crystal; symmetry; theory; result
rutile SnO2; P42/mnm; PBEsol; conventional cell volume (6 atoms) 73.06 Å³
monoclinic Nb2MoWB2; Pm; PBEsol; "conventional cell volume 75.98 Å³; number of atoms in the cell 6"
trigonal In2PAs; P3m1; LDA; "conventional cell volume 312.3 Å³; number of formula units Z 3"
orthorhombic CdSb (cadmium monoantimonide); Pbca; HSEsol; "conventional cell volume 451.5 Å³; number of atoms in the cell 16"
Ga2Al2AsSb3; Pm; PBEsol; conventional cell volume (8 atoms) 219.4 Å³
tetragonal MnCuCo4Sn2; P4/mmm; PBEsol; conventional cell volume (16 atoms) 203.9 Å³
tetragonal MgZn2CoTe4; I-42m; r2SCAN; "conventional cell volume 471.2 Å³; number of atoms in the cell 16"
tetragonal Fe4Ni2GaPb; P-4m2; SevenNet-l3i5 (machine-learned potential); "conventional cell volume 104.3 Å³; number of atoms in the cell 8; volume per atom 13.04 Å³"
orthorhombic WMo3S8; Imm2; MACE-MPA-0+D3(BJ) (machine-learned potential); "conventional cell volume 428.7 Å³; number of formula units Z 2; volume per atom 17.86 Å³"
tetragonal Y2Ag2In; I4/mmm; r2SCAN; conventional cell volume (10 atoms) 232.2 Å³
ScMn2C2; Fddd; MACE-MPA-0 (machine-learned potential); "conventional cell volume 426.0 Å³; number of formula units Z 8"
tetragonal TaVO5; I4mm; PET-MAD-S 1.6+D3(BJ) (machine-learned potential); conventional cell volume (Z = 2) 235.6 Å³